[r2SCAN meta-GGA] Mo2Ru3 (P3m1): conventional cell volume = 144.2 Å³, number of atoms in the cell = 10
[AM05] MoPt2Al (#123): conventional cell volume = 57.83 Å³, number of atoms in the cell = 4, volume per atom = 14.46 Å³
[SevenNet-0+D3(BJ) (machine-learned potential)] HgIn4P4S (#160): conventional cell volume (hexagonal axes, 30 atoms) = 767.8 Å³
[DFT (PBEsol)] MgYNS (P4/mmm): conventional cell volume = 64.33 Å³, number of atoms in the cell = 4